formula	symmetry	theory	DOS at the Fermi level [per eV per atom]
Ba2BiSe4	Pbam	r²SCAN+rVV10	0.66
Rh6IrPt5	Immm	r2SCAN	1.48
LaCo2B2N	I4/mmm	r2SCAN	0.19
Mg2CuAu8	Immm	r2SCAN	0.28
Y2ScCu6	P6/mmm	r2SCAN	0.61
Zr5Sn3S	P63/mcm	r2SCAN	0.40
Sc3ZrPt2	Pmc21	r2SCAN	0.86
Ag6Al	R-3	r2SCAN	0.27
B2 ZrIr	-	r2SCAN	0.86
niobium germanium carbide MAX phase	P63/mmc	r2SCAN	0.33
dichromium boride	I4/mcm	r2SCAN	0.71
LaRhIr2B2	Cmmm	r2SCAN	0.36